Calculated properties

* HfVSn2S8 (space group C2/m): MACE-MPA-0 (machine-learned potential) conventional cell volume (24 atoms) 543.0 Å³, volume per atom 22.62 Å³
* LiMnCrF6 (space group P-31c): r2SCAN+U volume of the conventional unit cell 208.1 Å³, number of formula units Z 2, volume per atom 11.56 Å³
* TaCo$_{2}$Al$_{5}$ (space group P2/m, #10): SevenNet-0 (machine-learned potential) volume of the unit cell (8 atoms) 113.0 Å³
* ZnGa$_{2}$SiP$_{4}$ (space group I$\bar{4}$2m, #121): MACE-MPA-0 (machine-learned potential) unit cell volume (Z = 2) 323.5 Å³
* OsRhPtNi (space group Pmmm, #47): MACE-MPA-0 (machine-learned potential) conventional cell volume (Z = 1) 55.26 Å³
* CaMgF$_{4}$ (space group I4$_{1}$md, #109): PBE unit-cell volume (Z = 4) 331.6 Å³
* Mg$_{2}$LaHgP$_{3}$ (space group P6$_{3}$/mmc, #194): HSE06 volume of the unit cell 334.3 Å³, number of atoms in the cell 14
* AgInS2 (space group P3m1): r2SCAN+rVV10 cell volume (4 atoms) 85.36 Å³
* Mg$_{3}$In$_{2}$Ga$_{3}$ (space group C2/m, #12): PBEsol unit cell volume (16 atoms) 324.6 Å³
* Mg$_{2}$CuAl$_{3}$ (space group P6$_{3}$/mmc, #194): PBEsol cell volume 202.2 Å³, number of atoms in the cell 12, volume per atom 16.85 Å³
* Tl$_{4}$As$_{3}$Bi (space group Amm2, #38): PET-OMAD-S (machine-learned potential) volume of the conventional unit cell 522.2 Å³, number of formula units Z 2
* tetragonal SrCuO$_{2}$: MACE-MPA-0 (machine-learned potential) volume of the conventional unit cell 54.36 Å³, number of atoms in the cell 4
* Sr2Ni4Ga3Ge (space group P-4m2): r2SCAN volume of the unit cell 175.2 Å³, number of formula units Z 1, volume per atom 17.52 Å³
* CaF (space group P4/nmm): r2SCAN+rVV10 unit-cell volume 85.44 Å³, number of atoms in the cell 4
* YCuAs (space group P$\bar{6}$m2, #187): PBEsol cell volume 55.16 Å³, number of formula units Z 1
* BaSrZr$_{2}$O$_{6}$ (space group Pmm2, #25): rigid-ion Morse (force field) (remark: doubtful) cell volume 145.8 Å³, number of formula units Z 1
* Sr$_{2}$ZrO$_{3}$F$_{2}$ (space group P4/nmm, #129): r2SCAN cell volume V 249.7 Å³, number of atoms in the cell 16, volume per atom 15.60 Å³
* orthorhombic mercuric oxide: r2SCAN+rVV10 unit-cell volume 135.8 Å³, number of formula units Z 4, volume per atom 16.98 Å³
* AuNiO$_{2}$ (space group R$\bar{3}$m, #166): BEEF-vdW volume of the conventional unit cell (hexagonal axes) 144.3 Å³, number of formula units Z 3
* ZnCd$_{3}$O$_{8}$ (space group R$\bar{3}$, #148): HSE06 unit cell volume (hexagonal axes) 427.3 Å³, number of formula units Z 3
* C$_{23}$H$_{25}$NO$_{4}$ (space group P$\bar{1}$, #2): rVV10 (remark: doubtful: the cell isn't fully relaxed) unit cell volume 976.5 Å³, number of formula units Z 2
* Ti3MoCN3 (space group Amm2): GFN1-xTB (tight binding) cell volume V (16 atoms) 149.6 Å³
* Co$_{2}$TiAl$_{4}$ (space group Cm, #8): PBEsol unit cell volume (14 atoms) 185.6 Å³
* B2 BeNi: PBEsol cell volume (Z = 1) 17.24 Å³, volume per atom 8.619 Å³
* BaCuFeO$_{3}$ (space group Pc, #7): r2SCAN+U unit cell volume 1162 Å³, number of atoms in the cell 72
* Co$_{2}$CrSi (space group Fm$\bar{3}$m, #225): PBE cell volume 179.4 Å³, number of atoms in the cell 16
* YFe$_{2}$Zn (space group R3m, #160): PBEsol conventional cell volume (hexagonal axes) 198.0 Å³, number of atoms in the cell 12
* Sn$_{2}$OI$_{2}$ (space group C2/m, #12): HSE06+D3 volume of the unit cell (Z = 4) 605.4 Å³, volume per atom 30.27 Å³
* NaCaCdP (space group F-43m): HSEsol unit-cell volume (16 atoms) 361.6 Å³, volume per atom 22.60 Å³
* Ca$_{6}$NiAs$_{2}$ (space group P$\bar{6}$2m, #189): PBEsol unit cell volume (Z = 1) 231.4 Å³
* Cd$_{3}$Zn$_{5}$S$_{6}$Te$_{2}$ (space group P3m1, #156): HSE06 unit cell volume 387.2 Å³, number of formula units Z 1
* NaSrZrSbO$_{6}$ (space group F$\bar{4}$3m, #216): r2SCAN unit cell volume 524.8 Å³, number of formula units Z 4